Calculations on Sc2BSi2 in I4/mmm with DFT (PBE) yield a unit cell volume of 183.3 Å³ and a number of atoms in the cell of 10.
With PBE0, we obtain for SrThF6 in P-6 a unit cell volume of 132.2 Å³ and a number of atoms in the cell of 8.
Calculations on LaY2Pt in Pnma with r2SCAN meta-GGA yield a unit cell volume (Z = 4) of 475.4 Å³.
Calculations on Ta2PtAl3 in R-3m with PBEsol+SOC yield a unit cell volume (hexagonal axes, Z = 3) of 274.8 Å³ and a volume per atom of 15.27 Å³.